First-principles data

At the r²SCAN+U level, Mn2Am2O7 (Fd-3m) shows a real part of the dielectric constant at a wavelength of 633 nm of 3.5 and an imaginary part of the dielectric function at 633 nm of 1.5. According to r²SCAN, monoclinic In2Pt3Pd2 (C2/m) has a real part of the dielectric constant at a wavelength of 633 nm of -6.6 and an imaginary part of the dielectric function at 633 nm of 17. According to r²SCAN+rVV10, monoclinic La6GeSb2Se3 (C2/m) has a real part of the dielectric constant at a wavelength of 633 nm of 7.3 and an imaginary part of the dielectric function at 633 nm of 6.0. At the r²SCAN level, Ba4Pd2O (I4/mmm) shows a real part of the dielectric constant at a wavelength of 633 nm of 6.2 and an imaginary part of the dielectric function at 633 nm of 10. At the r²SCAN level, orthorhombic Zr3Sc (Pmm2) shows a real part of the dielectric constant at a wavelength of 633 nm of 0.36 and an imaginary part of the dielectric function at 633 nm of 27. According to r²SCAN, monoclinic Sc6P2N (P2_1/c) has a real part of the dielectric constant at a wavelength of 633 nm of 1.2 and an imaginary part of the dielectric function at 633 nm of 10. At the r²SCAN level, tetragonal CuIr2Nb (I4/mmm) shows a real part of the dielectric constant at a wavelength of 633 nm of 4.7 and an imaginary part of the dielectric function at 633 nm of 19. At the r²SCAN level, hexagonal InNb4C2Sb (P-6m2) shows a real part of the dielectric constant at a wavelength of 633 nm of 1.9 and an imaginary part of the dielectric function at 633 nm of 22. According to r²SCAN, monoclinic AlGa2Ag8 (C2/m) has a real part of the dielectric constant at a wavelength of 633 nm of -17 and an imaginary part of the dielectric function at 633 nm of 13. According to r²SCAN, hexagonal Ga4Ni6Y (P-6m2) has a real part of the dielectric constant at a wavelength of 633 nm of -7.2 and an imaginary part of the dielectric function at 633 nm of 18. At the r²SCAN level, hexagonal Al3PdTi2 (P6_3/mmc) shows a real part of the dielectric constant at a wavelength of 633 nm of -0.91 and an imaginary part of the dielectric function at 633 nm of 23. At the r²SCAN+rVV10 level, rhombohedral Ni2SbSe3 (R-3m) shows a real part of the dielectric constant at a wavelength of 633 nm of -7.3 and an imaginary part of the dielectric function at 633 nm of 18. At the r²SCAN level, orthorhombic In6Ir6Sr (Immm) shows a real part of the dielectric constant at a wavelength of 633 nm of -2.3 and an imaginary part of the dielectric function at 633 nm of 17. According to r²SCAN, Mg5Hf (P4/mmm) has a real part of the dielectric constant at a wavelength of 633 nm of -31 and an imaginary part of the dielectric function at 633 nm of 29. At the r²SCAN level, hexagonal In4Mg6Sr (P-6m2) shows a real part of the dielectric constant at a wavelength of 633 nm of -13 and an imaginary part of the dielectric function at 633 nm of 38. At the r²SCAN level, orthorhombic ZnAgBa2 (Amm2) shows a real part of the dielectric constant at a wavelength of 633 nm of -7.4 and an imaginary part of the dielectric function at 633 nm of 7.3.